| formula | symmetry | theory | remark | total spin moment [μB/formula unit] |
|---|---|---|---|---|
| Ir4YB4 | P4_2/nmc | PBE | - | 0.00 |
| Ba2NaNCl2 | P6_3/mmc | r²SCAN+rVV10 | - | 0.00 |
| WRbSbO6 | Ima2 | r²SCAN | - | 0.00 |
| Zn2Y5Te | I4/mcm | r²SCAN | - | 1.29 |
| AlB4O6N | F-43m | r²SCAN | - | 0.00 |
| Hf2CdSrO6 | Pmn2_1 | r²SCAN | - | 0.00 |
| LiCoO2 (lithium cobalt oxide) | Pna2_1 | r²SCAN+U | - | 0.00 |
| MnMgP2S6 | C2 | r²SCAN+rVV10 | - | 0.00 |
| HgPdTi2 | P4/nmm | r²SCAN | - | 0.00 |
| Sn3Ag5Pd3Co | P3m1 | PBEsol | another spin order may be lower | 1.83 |
| BaY2Se4 | Pnma | r²SCAN+rVV10 | - | 0.00 |
| Mn2Al3 | P4132 | r²SCAN | - | 0.00 |
| ThPN | P2_1/m | HSE06 | - | 0.00 |
| Ir8Fe | I4/mmm | MVS | - | 1.55 |
| Mn3BPO7 | Cm | r²SCAN | - | 0.00 |
| GaN | Pm-3n | HSE06 | - | 0.00 |
| Be5Ti3 | P4/mmm | r²SCAN | - | 0.66 |
| BaSrRu2O6 | Imm2 | TASK | another spin order may be lower | 4.45 |
| Mg(SH)I | P63mc | r²SCAN | - | 0.00 |
| YNiO3 | Pnma | PBE | - | 0.97 |
| PuTl2GeSe4 | P2/m | r²SCAN+rVV10 | - | 0.00 |
| InRu2Er | Fm-3m | r²SCAN | 4f moments left out | 0.00 |
| MnBr2Cl | Ama2 | r²SCAN | another spin order may be lower | 4.0 |
| Ga3Ge2As3H4Cl4 | P3m1 | r²SCAN+rVV10 | - | 0.00 |